Q: What does PBEsol give for Li2BiNbO6 (P4/m, #83)?
A: The conventional cell volume is 120.5 Å³ and the number of formula units Z is 1.

Task: estimate the PBEsol result for Mn3ZnC (Pm-3m, #221).
Answer: conventional cell volume 54.49 Å³, number of atoms in the cell 5 and volume per atom 10.90 Å³